Computed values

We ran r2SCAN's bands fitted to HSE06's (with spin-orbit coupling) on Li₂SrGeTe₄ (space group No. 121) and found that its Eg used (HSE06+SOC) is 0.76 eV.
When LiTiPdIn (space group No. 216) (temperature: 600, bands: hse06, carriers: holes, doping: 19) is calculated with r2SCAN's bands fitted to HSE06's (with spin-orbit coupling), the Eg used (HSE06+SOC) is 0.82 eV.